First-principles data

Pd2Pt2Al3Ge [P1, #1]
functional: DFT-PBEsol
formation energy per atom: -0.85 eV/atom

CuVF6 [P-1, #2]
functional: r2SCAN+U
formation energy per atom: -2.57 eV/atom

ordered Ta0.5Nb0.5C [P-6m2, #187]
functional: PET-MAD-S 1.6 (machine-learned potential)
formation energy per atom: -0.61 eV/atom

Tl3Hg2ScO3 [P21/m, #11]
functional: r2SCAN+rVV10
formation energy per atom: -1.40 eV/atom

ZrTaSi2 [R-3m, #166]
functional: SevenNet-0 (machine-learned potential)
remark: doubtful: it relaxed to a cell whose proportions differ from the given one's by over 8%
formation energy per atom: -0.52 eV/atom

BaCdBi2 [I4/mmm]
functional: r2SCAN+rVV10
formation energy per atom: -0.67 eV/atom

Pd4GeSi3 [Cmc21]
functional: DFT-r2SCAN
remark: doubtful: it includes the strain energy of another functional's geometry
formation energy per atom: -0.48 eV/atom

KIn5S8 [C2/m, #12]
functional: DFT-r2SCAN
formation energy per atom: -0.88 eV/atom

Hf2InS3 [P-3m1, #164]
functional: DFT-PBE
formation energy per atom: -1.17 eV/atom

LiBiO2 [Ibam, #72]
functional: DFT-r2SCAN
formation energy per atom: -1.60 eV/atom

perovskite MgCoH3
functional: DFT-PBEsol
formation energy per atom: -0.28 eV/atom

Rb2PuCl5 [Pnma]
functional: r2SCAN+rVV10
formation energy per atom: -2.47 eV/atom

Hf3Rh4 [R-3]
functional: DFT-r2SCAN
formation energy per atom: -0.94 eV/atom

RbNiPO4 [Pna21, #33]
functional: r2SCAN+U
formation energy per atom: -2.17 eV/atom

LaYSn6 [Fm-3m, #225]
functional: PET-OMAD-S (machine-learned potential)
formation energy per atom: -0.54 eV/atom

LaRhGe2 [Cmcm, #63]
functional: DFT-r2SCAN
formation energy per atom: -0.93 eV/atom

Zr4FeP [P4/mcc], no spin
functional: DFT-r2SCAN
formation energy per atom: -0.49 eV/atom

potassium nitride [R-3c, #167], no spin
functional: DFT-r2SCAN
formation energy per atom: 0.47 eV/atom

TiTaRu2 [Fm-3m, #225]
functional: DFT-r2SCAN
formation energy per atom: -0.61 eV/atom

SrCaGe [Pnma, #62]
functional: DFT-r2SCAN
formation energy per atom: -0.73 eV/atom

NbS2I2 [P-1, #2]
functional: r2SCAN+rVV10
formation energy per atom: -0.78 eV/atom

CsRbCu2Se2 [P21/m, #11]
functional: r2SCAN+rVV10
formation energy per atom: -0.81 eV/atom

LaHfTaO6 [Cm, #8]
functional: DFT-HSE06
formation energy per atom: -3.31 eV/atom

CaMgPd [P4/nmm]
functional: DFT-PBEsol
formation energy per atom: -0.54 eV/atom

K2MoF6 [C2/m, #12]
functional: r2SCAN+U
formation energy per atom: -2.95 eV/atom

BaUWO7 [Cmcm, #63]
functional: DFT-r2SCAN
formation energy per atom: -2.95 eV/atom

ThSe2Cl2 [P-1, #2]
functional: r2SCAN+rVV10
formation energy per atom: -1.89 eV/atom

CsKFe2S4 [C2]
functional: DFT-r2SCAN
formation energy per atom: -0.94 eV/atom

Cs3Er2F9 [R3m, #160]
functional: DFT-r2SCAN
formation energy per atom: -3.80 eV/atom

AlVO4 [R-3]
functional: r2SCAN+rVV10
formation energy per atom: -2.78 eV/atom

scheelite-type calcium selenate
functional: DFT-PBE
formation energy per atom: -1.63 eV/atom
experiment: CaSeO4 (phase not stated): formation enthalpy -1112.1 kJ/mol, or -1.9211 eV/atom (powder, 298 K, solution calorimetry)

BaAu2O4 [Fmmm, #69]
functional: DFT-r2SCAN
formation energy per atom: -1.12 eV/atom